[HSE06 + SOC] Al0.25Ga0.75As0.125Sb0.875/InSb0.3125As0.6875 heterojunction on AlSb(001) (remark: a layer has next to no gap): conduction band offset (InSb0.3125As0.6875 relative to Al0.25Ga0.75As0.125Sb0.875) = -0.834 eV, valence band offset (Al0.25Ga0.75As0.125Sb0.875 relative to InSb0.3125As0.6875) = 0.163 eV, computed energy gap of Al0.25Ga0.75As0.125Sb0.875 = 0.676 eV